Within r2SCAN meta-GGA, La2Pt6ZnB (R-3m) is found to have a density of electronic states at εF of 0.28 per eV per atom.
Within r2SCAN meta-GGA, MnPt2Zn (I4/mmm) is found to have a density of electronic states at εF of 0.20 per eV per atom.
BaCuAl6 (P4/mmm) was studied in r2SCAN meta-GGA, where its density of electronic states at εF equals 0.29 per eV per atom.
Within r2SCAN meta-GGA, Ca2RuN2 (C2/m) is found to have a density of electronic states at εF of 0.38 per eV per atom.
Within r2SCAN meta-GGA, Zr2VPdN (P4/mmm) is found to have a density of electronic states at εF of 0.32 per eV per atom.
CaNi9Sn2 (P4/mbm) was studied in r2SCAN meta-GGA, where its density of electronic states at εF equals 0.68 per eV per atom.
YPt2In7 (I4/mmm) was studied in r2SCAN meta-GGA, where its density of electronic states at εF equals 0.30 per eV per atom.
SrRhCuIn (R3m) was studied in r2SCAN meta-GGA, where its density of electronic states at εF equals 0.54 per eV per atom.
Sc3Mg6Ag (P21/m) was studied in r2SCAN meta-GGA, where its density of electronic states at εF equals 0.55 per eV per atom.
Within r2SCAN meta-GGA, K2PtNpO6 (I4/mmm) is found to have a density of electronic states at εF of 0.41 per eV per atom.
antiperovskite Mn3IrN (Pm-3m) was studied in r2SCAN meta-GGA, where its density of electronic states at εF equals 0.31 per eV per atom.
Ca2CuGe3 (P6/mmm) was studied in r2SCAN meta-GGA, where its density of electronic states at εF equals 0.26 per eV per atom.
Sr5Cu3 (I4/mcm) was studied in r2SCAN meta-GGA, where its density of electronic states at εF equals 0.54 per eV per atom.
Y9In3N2 (P-3m1) was studied in r2SCAN meta-GGA, where its density of electronic states at εF equals 0.63 per eV per atom.
BaCaAu2Zn2 (P-3m1) was studied in r2SCAN meta-GGA, where its density of electronic states at εF equals 0.58 per eV per atom.
Ni2Cu13 (P-1) was studied in r2SCAN meta-GGA, where its density of electronic states at εF equals 0.37 per eV per atom.